Formula & Space group & System & Functional & Result \\
\hline
YScFe$_{2}$CGe$_{2}$ & Cm, monoclinic & (010)-oriented surface, 7.7-Å-thick slab & PBEsol+DMFT & long-time d-shell moment in the paramagnet (maximum over sites) 0.851 μB; largest equal-time local magnetic moment of any d shell 1.903 μB; effective mass enhancement 1.491 \\
TiNbWAl & P4mm, tetragonal & (110)-oriented surface, 9.2-Å-thick slab & PBEsol+DMFT & long-time d-shell moment in the paramagnet (maximum over sites) 0.155 μB; largest equal-time local magnetic moment of any d shell 1.771 μB; effective mass enhancement 1.097 \\
delafossite RhPdO$_{2}$ & - & uniaxial [11-20] strain of -3% & PBEsol+DMFT & long-time d-shell moment in the paramagnet (maximum over sites) 0.095 μB; largest equal-time local magnetic moment of any d shell 1.033 μB; effective mass enhancement 1.274 \\
ZrPdAgSn & F-43m, cubic & - & PBEsol+DMFT & long-time d-shell moment in the paramagnet (maximum over sites) 0.004 μB; largest equal-time local magnetic moment of any d shell 0.724 μB; effective mass enhancement 1.005 \\
ordered Ti$_{0.75}$Zr$_{0.25}$ & Cmmm, orthorhombic & fixed Sc$_{3}$Zr cell & PBEsol+DMFT & long-time d-shell moment in the paramagnet (maximum over sites) 0.537 μB; largest equal-time local magnetic moment of any d shell 1.780 μB; effective mass enhancement 1.388 \\
CoPt$_{2}$Al$_{4}$ & R-3m, rhombohedral & - & PBEsol+DMFT & long-time d-shell moment in the paramagnet (maximum over sites) 0.082 μB; largest equal-time local magnetic moment of any d shell 1.356 μB; effective mass enhancement 1.132 \\
Ti$_{2}$PtAl$_{3}$ & P6$_{3}$/mmc, hexagonal & - & PBEsol+DMFT & long-time d-shell moment in the paramagnet (maximum over sites) 0.424 μB; largest equal-time local magnetic moment of any d shell 1.684 μB; effective mass enhancement 1.326 \\
La$_{2}$Rh$_{3}$Hg & R-3m, rhombohedral & - & PBEsol+DMFT & long-time d-shell moment in the paramagnet (maximum over sites) 0.056 μB; largest equal-time local magnetic moment of any d shell 1.200 μB; effective mass enhancement 1.111 \\
ZrFeRhGa & F-43m, cubic & (110)-oriented surface, 6.5-Å-thick slab & PBEsol+DMFT & long-time d-shell moment in the paramagnet (maximum over sites) 1.841 μB; largest equal-time local magnetic moment of any d shell 2.343 μB; effective mass enhancement 2.890 \\
Hf2Co2Ag & P4/mbm & - & PBEsol+DMFT & long-time d-shell moment in the paramagnet (maximum over sites) 0.166 μB; largest equal-time local magnetic moment of any d shell 1.413 μB; effective mass enhancement 1.206 \\
Cr$_{2}$Se$_{3}$ & P-31c, trigonal & - & PBEsol+DMFT & long-time d-shell moment in the paramagnet (maximum over sites) 3.128 μB; largest equal-time local magnetic moment of any d shell 3.380 μB \\
Fe$_{9}$Co$_{2}$Mn & P4/mmm, tetragonal & - & PBEsol+DMFT & long-time d-shell moment in the paramagnet (maximum over sites) 3.017 μB; largest equal-time local magnetic moment of any d shell 3.343 μB \\